First-principles data

| formula | space group | functional | result |
|---|---|---|---|
| ScClI2 | C2/m | LDA | cell volume V (Z = 4) 524.5 Å³ |
| Zn2LiKCl6 | C2/c | r²SCAN+rVV10 | cell volume V 1033 Å³; number of formula units Z 4 |
| Ga3In3N5As | Cm | PBEsol | cell volume V 360.7 Å³; number of formula units Z 2; volume per atom 15.03 Å³ |
| Ag2BaGeSe4 | I222 | PBEsol | cell volume V (16 atoms) 413.7 Å³ |
| Al3InP3Sb | P3m1 | HSE06 | cell volume V 190.5 Å³; number of atoms in the cell 8 |
| CdAgCs2 | R3m | vdW-DF3-opt2 | cell volume V (hexagonal axes) 613.8 Å³; number of formula units Z 3 |
| Sn4Zn4PNAs6 | P1 | SevenNet-0+D3(BJ) (machine-learned potential) | cell volume V 369.1 Å³; number of atoms in the cell 16; volume per atom 23.07 Å³ |
| InLaO | P4/nmm | r2SCAN | cell volume V (6 atoms) 148.7 Å³; volume per atom 24.79 Å³ |
| Ca3Sr2Si4 | P2_1/c | r2SCAN | cell volume V (18 atoms) 492.5 Å³ |
| ZrThTe6 | Pm | r²SCAN+D4 | cell volume V 266.8 Å³; number of atoms in the cell 8 |
| OsMgO4 | I4_1md | r2SCAN | cell volume V 257.3 Å³; number of atoms in the cell 24 |
| HfLaNO2 | Pmma | MACE-MPA-0 (machine-learned potential) | cell volume V (10 atoms) 141.1 Å³ |
| Al8P2As4BiSb | I-42m | GFN1-xTB (tight binding) | cell volume V (32 atoms) 755.1 Å³ |
| NiPtCoMn | P-1 | MACE-MPA-0 (machine-learned potential) | cell volume V (4 atoms) 51.43 Å³ |
| Pb2MgS3 | Immm | BLYP | cell volume V 310.8 Å³; number of atoms in the cell 12 |
| YLa2MgN | P4/mmm | r2SCAN | cell volume V 126.5 Å³; number of atoms in the cell 5 |